First-principles data

Hf3AuAl3Si2 (space group P-62m) was studied in hybrid DFT (HSE06), where its mean density of states in a window of roughly ±0.2 eV centred on E$_{F}$ equals 0.395 states/eV per atom.